When Cu₅SrZn₇ (space group Imm2) is calculated with DFT (r2SCAN), the bare intraband plasma frequency ħω_p is 5.30 eV, the minimum Drude plasma frequency over polarization directions is 5.19 eV, the lowest bulk plasmon energy is 11.74 eV, the localised surface plasmon Q factor (−ε1/ε2) for 633 nm light is 1.3, the total solar absorptance of an opaque surface is 22 % and the visible light transmission (VLT) through a 10 nm film is 29 %. When As₂NbNiSr (space group I-4m2) is calculated with DFT (r2SCAN), the bare intraband plasma frequency ħω_p is 2.36 eV, the minimum Drude plasma frequency over polarization directions is 1.82 eV, the lowest bulk plasmon energy is 15.86 eV, the total solar absorptance of an opaque surface is 60 %, the visible light transmission (VLT) through a 10 nm film is 29 % and the width of the hyperbolic region is 0.00 eV. We ran r2SCAN+rVV10 on As₂Sb (space group C2/m) and found that its bare intraband plasma frequency ħω_p is 1.86 eV, its minimum Drude plasma frequency over polarization directions is 1.54 eV, its lowest bulk plasmon energy is 17.73 eV, its total solar absorptance of an opaque surface is 42 %, its visible light transmission (VLT) through a 10 nm film is 15 % and its width of the hyperbolic region is 0.00 eV. When CoFe₄Pt₃ (space group I4/mmm) is calculated with DFT (r2SCAN), the bare intraband plasma frequency ħω_p is 5.98 eV, the minimum Drude plasma frequency over polarization directions is 5.65 eV, the total solar absorptance of an opaque surface is 37 %, the visible light transmission (VLT) through a 10 nm film is 17 %, the width of the hyperbolic region is 0.00 eV and the mean imaginary part of the interband dielectric function from 800 to 2500 nm is 26. When Ba₂PdRh₃Sn₄ (space group P-4m2) is calculated with DFT (r2SCAN), the bare intraband plasma frequency ħω_p is 3.76 eV, the minimum Drude plasma frequency over polarization directions is 2.04 eV, the lowest bulk plasmon energy is 11.28 eV, the localised surface plasmon Q factor (−ε1/ε2) for 633 nm light is 0.61, the total solar absorptance of an opaque surface is 39 % and the visible light transmission (VLT) through a 10 nm film is 43 %. We ran r2SCAN+rVV10 on AlBa₂ (space group I4/mmm) and found that its bare intraband plasma frequency ħω_p is 2.67 eV, its minimum Drude plasma frequency over polarization directions is 1.82 eV, its lowest bulk plasmon energy is 8.26 eV, its localised surface plasmon Q factor (−ε1/ε2) for 633 nm light is 0.32, its total solar absorptance of an opaque surface is 45 % and its visible light transmission (VLT) through a 10 nm film is 43 %. When AlDy₂ (space group Pnma) is calculated with DFT (r2SCAN), the bare intraband plasma frequency ħω_p is 2.47 eV, the minimum Drude plasma frequency over polarization directions is 2.16 eV, the lowest bulk plasmon energy is 13.08 eV, the total solar absorptance of an opaque surface is 44 %, the visible light transmission (VLT) through a 10 nm film is 25 % and the width of the hyperbolic region is 0.00 eV. When GaLa₄MgZn₂ (space group R-3m) is calculated with DFT (r2SCAN), the bare intraband plasma frequency ħω_p is 2.92 eV, the minimum Drude plasma frequency over polarization directions is 2.74 eV, the lowest bulk plasmon energy is 11.35 eV, the localised surface plasmon Q factor (−ε1/ε2) for 633 nm light is 0.16, the total solar absorptance of an opaque surface is 40 % and the visible light transmission (VLT) through a 10 nm film is 21 %. We ran DFT (r2SCAN) on PdRh₅Y₆ (space group Cmmm) and found that its bare intraband plasma frequency ħω_p is 4.08 eV, its minimum Drude plasma frequency over polarization directions is 3.77 eV, its lowest bulk plasmon energy is 11.30 eV, its localised surface plasmon Q factor (−ε1/ε2) for 633 nm light is 0.60, its total solar absorptance of an opaque surface is 40 % and its visible light transmission (VLT) through a 10 nm film is 47 %. When ZrGeAs (space group P4/nmm) is calculated with DFT (r2SCAN), the bare intraband plasma frequency ħω_p is 5.06 eV, the minimum Drude plasma frequency over polarization directions is 2.34 eV, the lowest bulk plasmon energy is 18.36 eV, the total solar absorptance of an opaque surface is 47 %, the visible light transmission (VLT) through a 10 nm film is 24 % and the width of the hyperbolic region is 0.08 eV. When Y2NiRu3 (space group R-3m) is calculated with DFT (r2SCAN), the bare intraband plasma frequency ħω_p is 3.49 eV, the minimum Drude plasma frequency over polarization directions is 1.75 eV, the lowest bulk plasmon energy is 10.27 eV, the localised surface plasmon Q factor (−ε1/ε2) for 633 nm light is 0.39, the total solar absorptance of an opaque surface is 32 % and the visible light transmission (VLT) through a 10 nm film is 15 %. We ran DFT (r2SCAN) on CoIrAl2 (space group P4/mmm) and found that its bare intraband plasma frequency ħω_p is 4.30 eV, its minimum Drude plasma frequency over polarization directions is 3.66 eV, its lowest bulk plasmon energy is 22.41 eV, its total solar absorptance of an opaque surface is 48 %, its visible light transmission (VLT) through a 10 nm film is 33 % and its width of the hyperbolic region is 0.00 eV. We ran DFT (r2SCAN) on ZnInAl (space group Pm) and found that its bare intraband plasma frequency ħω_p is 6.97 eV, its minimum Drude plasma frequency over polarization directions is 5.97 eV, its lowest bulk plasmon energy is 12.33 eV, its localised surface plasmon Q factor (−ε1/ε2) for 633 nm light is 0.75, its total solar absorptance of an opaque surface is 21 % and its visible light transmission (VLT) through a 10 nm film is 10 %. When HfSi₂Ti₂ (space group P4/mbm) is calculated with DFT (r2SCAN), the bare intraband plasma frequency ħω_p is 3.80 eV, the minimum Drude plasma frequency over polarization directions is 3.10 eV, the lowest bulk plasmon energy is 18.61 eV, the total solar absorptance of an opaque surface is 47 %, the visible light transmission (VLT) through a 10 nm film is 26 % and the width of the hyperbolic region is 0.00 eV. When Ca₈Si₁₁ (space group Imm2) is calculated with DFT (r2SCAN), the bare intraband plasma frequency ħω_p is 2.12 eV, the minimum Drude plasma frequency over polarization directions is 1.24 eV, the lowest bulk plasmon energy is 14.36 eV, the total solar absorptance of an opaque surface is 56 %, the visible light transmission (VLT) through a 10 nm film is 36 % and the width of the hyperbolic region is 0.00 eV. When AgAlGa₁₄ (space group P4/mmm) is calculated with DFT (r2SCAN), the bare intraband plasma frequency ħω_p is 9.19 eV, the lowest bulk plasmon energy is 13.77 eV, the localised surface plasmon Q factor (−ε1/ε2) for 633 nm light is 2.9, the total solar absorptance of an opaque surface is 8 %, the visible light transmission (VLT) through a 10 nm film is 8 % and the width of the hyperbolic region is 0.00 eV.